First-principles data

## RbCdIrBrCl5 (space group P1)
MACE-MPA-0+D3(BJ) (machine-learned potential) results
unit-cell volume: 270.7 Å³
number of formula units Z: 1

## InAgZr2 (space group P4/mmm, No. 123)
DFT-PBEsol results
volume of the unit cell: 80.60 Å³
number of atoms in the cell: 4

## Mn2LaSiGeC (space group P4mm, No. 99)
DFT-PBEsol results
unit-cell volume (6 atoms): 83.57 Å³

## Al3InPAs3 (space group Pmm2, No. 25)
DFT-PBEsol results
unit cell volume: 187.2 Å³
number of atoms in the cell: 8